DFT results

Q: What does DFT-r2SCAN give for CsAlSiS₄ [No. 82]?
A: The M_tot is 0.00 μB per formula unit.

Q: What does DFT-HSE06 give for CrGeO₄ [No. 109]?
A: The total spin moment is 2.00 μB/formula unit.

Task: estimate the DFT-r2SCAN result for Cu₂ReCl₆ [No. 15].
Answer: magnetic moment per formula unit 0.00 μB

Q: What does optB86b-vdW give for 2H-WSe2 [P63/mmc]?
A: The magnetic moment is 0.00 μB/formula unit.

Q: What does r2SCAN+rVV10 give for Cs₂HgZn₂SiTe₆ [No. 15]?
A: The magnetic moment per formula unit is 0.00 μB.

Task: estimate the DFT-r2SCAN result for HfSi₃ [No. 63].
Answer: total magnetic moment 0.00 μB per formula unit

Q: What does r2SCAN+U give for SrGdCrO₄ [No. 12]?
A: The total magnetic moment is 7.0 μB/formula unit.

Q: What does HSE06+D3 give for C₁₂As₄N₁₂IF₃₁ [No. 1]?
A: The magnetic moment per formula unit is 0.00 μB.

Q: What does HSE06+D3 give for HgIn₄As₄Se [No. 160]?
A: The total spin moment per formula unit is 0.00 μB.

Task: estimate the DFT-r2SCAN result for Mn₃B [No. 63].
Answer: magnetic moment per formula unit 0.00 μB

Q: What does DFT-r2SCAN give for MgTiTaN₃ [No. 186]?
A: The total magnetic moment is 0.00 μB/formula unit.

Task: estimate the DFT-r2SCAN result for MgAu4Sn5 [C2/m].
Answer: total magnetic moment per formula unit 0.00 μB